Computed values

PBEsol gives Ag2ZnSnS2Te2 (P1) a volume of the conventional unit cell of 424.8 Å³ and a number of atoms in the cell of 16.

optPBE-vdW predicts that AlInSe4 (C2/m) has a volume of the conventional unit cell (24 atoms) of 615.9 Å³ and a volume per atom of 25.66 Å³.

r²SCAN predicts that CaGe(BO3)2 (R-3) has a volume of the conventional unit cell (hexagonal axes, Z = 3) of 300.0 Å³.

vdW-DF-C09 gives Ba4Bi3 (I-43d) a volume of the conventional unit cell (Z = 4) of 1151 Å³ and a volume per atom of 41.11 Å³.

r²SCAN gives W5O12 (P2_1) a volume of the conventional unit cell (Z = 2) of 382.8 Å³ and a volume per atom of 11.26 Å³.

MACE-MPA-0 (machine-learned potential) gives Pb3GeSn2 (Imm2) a volume of the conventional unit cell (Z = 2) of 439.9 Å³.

r²SCAN predicts that In4O5Te (C2/m) has a volume of the conventional unit cell (20 atoms) of 345.4 Å³.

HSE06+D3 gives C4H5N3O2 (P1) a volume of the conventional unit cell of 133.9 Å³, a number of atoms in the cell of 14 and a volume per atom of 9.566 Å³.

PET-OMat-S (machine-learned potential) gives Y2CoAl (P4/mmm) a volume of the conventional unit cell of 85.28 Å³ and a number of formula units Z of 1.

r2SCAN+rVV10 predicts that CuIn5Te8 (P-42m) has a volume of the conventional unit cell (Z = 1) of 477.8 Å³.

rigid-ion Morse (force field) gives ordered Ge0.25Sn0.75O2 (R3m) a volume of the conventional unit cell (hexagonal axes) of 962.2 Å³ and a number of atoms in the cell of 36.

r²SCAN gives TaWB2 (Amm2) a volume of the conventional unit cell of 86.08 Å³ and a number of atoms in the cell of 8.

r²SCAN predicts that HfMo2N (P4/nmm) has a volume of the conventional unit cell of 110.1 Å³ and a number of formula units Z of 2.

MACE-MPA-0 (machine-learned potential) gives NiSnF6 (R-3) a volume of the conventional unit cell (hexagonal axes) of 331.1 Å³ and a number of formula units Z of 3.

MACE-MPA-0 (machine-learned potential) gives ZnMg3S4 (P-43m) a volume of the conventional unit cell of 202.0 Å³ and a number of formula units Z of 1.

rev-vdW-DF2 gives Au2SnSTe2 (P3m1) a volume of the conventional unit cell of 147.7 Å³ and a number of formula units Z of 1.

HSE06+D3(BJ) gives Sr3Bi2O4Te2 (R-3m) a volume of the conventional unit cell (hexagonal axes) of 678.5 Å³ and a number of formula units Z of 3.

r²SCAN predicts that FeCo4Ga5 (P4/mmm) has a volume of the conventional unit cell (Z = 1) of 119.0 Å³.

r²SCAN predicts that GdZr2N3 (P-3m1) has a volume of the conventional unit cell (6 atoms) of 77.76 Å³.

r2SCAN+rVV10 gives RbLi2TaSe4 (Ama2) a volume of the conventional unit cell (Z = 4) of 937.9 Å³.

r2SCAN+rVV10 predicts that BeCO3 (P3121) has a volume of the conventional unit cell (15 atoms) of 128.4 Å³.

SevenNet-0 (machine-learned potential) gives Ba2C2Br (C2/c) (remark: doubtful: it relaxed to a cell whose proportions differ from the given one's by over 8%) a volume of the conventional unit cell of 600.9 Å³, a number of formula units Z of 4 and a volume per atom of 30.05 Å³.

HSE12 gives ordered Mg0.25Hg0.75S (P-43m) a volume of the conventional unit cell (8 atoms) of 200.0 Å³.

r²SCAN gives MgTiGa6 (P4/mmm) a volume of the conventional unit cell of 130.3 Å³, a number of formula units Z of 1 and a volume per atom of 16.29 Å³.

PBEsol gives MnAl (Pm-3m) a volume of the conventional unit cell (2 atoms) of 24.75 Å³.

LDA gives Ta4NbGa3 (I4/mmm) a volume of the conventional unit cell (Z = 2) of 257.6 Å³.

HSE06 predicts that FeNiAs (P-62m) (remark: not the ground state) has a volume of the conventional unit cell (9 atoms) of 122.0 Å³.

HSE06 predicts that Sr2Si3O8 (P2_1/c) has a volume of the conventional unit cell of 743.1 Å³ and a number of formula units Z of 4.

LDA predicts that Mg5ZnO6 (P-6m2) has a volume of the conventional unit cell of 130.7 Å³ and a number of atoms in the cell of 12.

r2SCAN+U gives Ca2NiOsO6 (P21/c) a volume of the conventional unit cell (20 atoms) of 226.8 Å³.

LDA predicts that Pd2Ni5 (C2/m) has a volume of the conventional unit cell (14 atoms) of 159.1 Å³.

PBEsol predicts that HfSi4C5 (I-4) has a volume of the conventional unit cell of 225.7 Å³ and a number of formula units Z of 2.